Calculated properties

[r²SCAN shifted to the HSE06 gap + SOC] LaBi2O4At (#123): zero-frequency electronic refractive index = 2.94, electronic contribution to the dielectric constant = 8.64, index of refraction n for 589 nm light = 2.74, long-wavelength refractive-index anisotropy = 0.520, optical anisotropy Δn (589 nm) = 0.035, direct absorption onset at α = 1 μm⁻¹ = 0.62 eV
[PET-OMat-S+D3(BJ) (machine-learned potential)] MgCdZn2TeSe3 (#6): arithmetic mean of the Voigt and Reuss shear moduli = 18.13 GPa, E_Hill = 48.51 GPa, maximum zone-centre phonon frequency ω_max of the modelled cell = 321.7 cm⁻¹, formation energy referenced to the R3m phases of MgCdZn2Te4 and MgCdZn2Se4 = 33.17 meV/atom, Poisson's ratio (Voigt–Reuss–Hill average) = 0.338, longitudinal sound speed in the polycrystalline material = 3.860 km/s
[r²SCAN+SOC] La3Au4Sn2 (C2/m) (remark: doubtful: it includes the strain energy of another functional's geometry): ΔEf = -0.94 eV per atom
[r²SCAN+D3(BJ)-ATM] 1T-SnSe2, +2.25% uniaxial strain along [1-100]: strain energy = 4.007 meV/atom, uniaxial stress (tension positive) = 2.130 GPa
[r²SCAN+rVV10] MnCr2Se6 (#12): mean force-constant self-term for Mn = 157 N/m, mean force-constant self-term for Cr = 127 N/m, mean force-constant self-term for Se = 111 N/m
[DFT (r2SCAN)] Zr3TaN4 (#221): elongation of the equilibrium morphology = 1, flatness of the minimum-surface-energy crystal shape = 1, surface area fraction of the dominant form on the equilibrium crystal shape = 81 %, surface energy weighted by Wulff facet area fractions = 1.66 J/m², E_form (5 nm NP) = -1.516 eV per atom
[HSE06+D3(BJ)] Ti3S3SeTe2 (#8): calculated VBM–CBM gap = 0.72 eV
[DFT-PBEsol] HfAu4Cd (#12): Debye temperature from elastic wave velocities = 197.9 K